Calculated properties

Task: estimate the BEEF-vdW result for barium indium oxide (Ba3In2O6) [I4/mmm, tetragonal].
Answer: volume of the unit cell 398.6 Å³ and number of atoms in the cell 22

Task: estimate the r2SCAN+rVV10 result for lutetium gold selenide (LuAuSe2) [Pnma, orthorhombic].
Answer: volume of the conventional unit cell 395.7 Å³ and number of atoms in the cell 16

Q: What does DFT-PBEsol give for calcium copper aluminum germanide (CaCuAl4Ge2) [R-3m, rhombohedral]?
A: The unit cell volume (hexagonal axes, Z = 3) is 456.9 Å³.

Task: estimate the hybrid DFT (HSE06) result for PbN3Br [P2_1/m, monoclinic].
Answer: unit cell volume 187.0 Å³, number of formula units Z 2 and volume per atom 18.70 Å³

Q: What does DFT-PBE give for ordered Hf0.25Ti0.75Si0.5Ge0.5 [Pm, monoclinic]?
A: The cell volume V (8 atoms) is 129.4 Å³.

Q: What does DFT (r2SCAN) give for intermetallic HfWGa6 [C2/m, monoclinic]?
A: The cell volume V is 252.1 Å³ and the number of formula units Z is 2.

Task: estimate the DFT-PBEsol result for zinc copper molybdenum oxide (ZnCuMo2O8) [P-1, triclinic].
Answer: volume of the conventional unit cell (Z = 1) 137.4 Å³

Task: estimate the MACE-MPA-0 (machine-learned potential) result for ZrGe2Si3N8 [C2/m, monoclinic].
Answer: unit cell volume (28 atoms) 281.2 Å³ and volume per atom 10.04 Å³

Task: estimate the DFT-PBE result for manganese platinum phosphide (Mn3Pt20P6) [Fm-3m, cubic].
Answer: unit cell volume 1799 Å³ and number of atoms in the cell 116

Q: What does r2SCAN+rVV10 give for cesium actinium sulfide (CsAcS2) [R3m, rhombohedral]?
A: The unit cell volume (hexagonal axes) is 415.6 Å³ and the number of formula units Z is 3.

Q: What does MACE-MPA-0 (machine-learned potential) give for intermetallic AgPd [P3m1, trigonal]?
A: The cell volume V (4 atoms) is 66.67 Å³.

Task: estimate the TM result for strontium hafnium lead oxide (Sr3Hf2PbO9) [P-3m1, trigonal].
Answer: unit cell volume 214.8 Å³ and number of formula units Z 1

Task: estimate the DFT-PBEsol result for matlockite-type BaFCl [P4/nmm, tetragonal].
Answer: unit cell volume (Z = 2) 136.6 Å³ and volume per atom 22.76 Å³

Q: What does DFT (r2SCAN) give for orthorhombic CoSe2 [Pnnm, orthorhombic]?
A: The unit-cell volume is 104.5 Å³, the number of atoms in the cell is 6 and the volume per atom is 17.41 Å³.

Q: What does DFT-PBEsol give for PdB2O4 [C2/c, monoclinic]?
A: The volume of the unit cell (28 atoms) is 243.1 Å³ and the volume per atom is 8.681 Å³.

Q: What does DFT-PBEsol give for ordered InP0.5As0.5 [Pm, monoclinic]?
A: The unit cell volume is 321.0 Å³ and the number of atoms in the cell is 12.

Q: What does DFT-PBEsol give for scandium indium aluminum nitride (Sc2InAl3N6) [P3m1, trigonal]?
A: The volume of the unit cell is 119.7 Å³, the number of formula units Z is 1 and the volume per atom is 9.972 Å³.

Task: estimate the SevenNet-0 (machine-learned potential) result for YPb2SbO6 [C2/m, monoclinic].
Answer: conventional cell volume (20 atoms) 295.9 Å³

Q: What does r2SCAN+rVV10 give for Pa3BrO8 [C2/m]?
A: The conventional cell volume (Z = 2) is 367.2 Å³.

Task: estimate the SevenNet-0 (machine-learned potential) result for VCr7N8 [P3m1] (remark: doubtful).
Answer: unit-cell volume (16 atoms) 134.4 Å³

Task: estimate the r2SCAN+SOC result for francium lithium sulfide (FrLi3S2) [P-3m1, trigonal].
Answer: unit cell volume (6 atoms) 201.4 Å³

Task: estimate the PET-OMat-S (machine-learned potential) result for Li3SbSe3 [R-3, rhombohedral].
Answer: cell volume (hexagonal axes) 983.7 Å³, number of formula units Z 6 and volume per atom 23.42 Å³

Q: What does DFT-PBEsol give for Co4As2P2SeS3 [P1]?
A: The cell volume V (12 atoms) is 163.4 Å³.

Task: estimate the r2SCAN+rVV10 result for Si3C [P3m1, trigonal].
Answer: unit-cell volume (Z = 1) 58.52 Å³